Computed values

According to r2SCAN, Ga4 Ru4 Y3 (Immm) has a ΔEf of -0.48 eV per atom. At the r2SCAN level, MnNiRhPt (Pmmm) shows an average Mn Bader charge of 0.96 e, an average Ni Bader charge of 0.20 e, an average Rh Bader charge of -0.34 e and an average Pt Bader charge of -0.81 e.